Simulation summary

r2SCAN+rVV10 shifted to the HSE06 gap run on KTlPuCl6 [P-31c] finished: real part of the refractive index at 589 nm with the electric field perpendicular to c = 1.99, refractive index nc at 589 nm = 1.92
r2SCAN+rVV10 run on Ni2BiS [Pmma] finished: calculated band gap with SOC = 0.00 eV
r²SCAN run on ScAsO4 [Cmcm] finished: Sc 3d orbital occupancy per atom = 1.1, occupied Sc 3d band centre relative to the VBM = -3.16 eV, As 4s orbital occupancy per atom = 0.5, occupied As 4s band centre relative to the VBM = -8.42 eV, As 4p orbital occupancy per atom = 1.1, occupied As 4p band centre relative to the VBM = -4.85 eV
MACE-MPA-0 (machine-learned potential) run on NbNi2Cu [I4/mmm] finished: lowest q = 0 optical phonon frequency ν_opt (minus sign if imaginary) = 179.1 1/cm
HSE06+BSE run on CaO2 [Pna21], -3% biaxial strain in the (001) plane, other dimensions held finished: EB of the lowest-lying direct exciton = 2.537 eV, first bright exciton energy EX = 5.245 eV, refractive index at 589 nm including excitonic effects = 1.885 [experimental value: unstrained CaO2 (tetragonal, I4/mmm): refractive index 1.895 (at 589 nm)]
r2SCAN+rVV10 run on VSb3Se8 [R-3m], at 300 K finished: median phonon group velocity (heat-carrying modes, minimum-κ direction) = 1.2 km/s, τ_median of heat carriers along the axis of smallest κ = 66 ps
r2SCAN + spin-orbit coupling run on MnZrSe4 [C2/m] finished: orbital magnetic moment of manganese with spins along the b axis = 0.033 Bohr magnetons, orbital magnetic moment of manganese with spins along [4 0 −1] = 0.033 Bohr magnetons, orbital magnetic moment of zirconium with spins along [4 0 −1] = 0.002 Bohr magnetons
HSE06, intrinsic part, bands filled at 300 K run on CuSn2Bi3 [Imm2] finished: spin Hall conductivity σSH from the HSE06 hybrid functional = 141 ħ/e S/cm, HSE06 intrinsic SHC for a spin current polarized along its flow direction = 159 ħ/e S/cm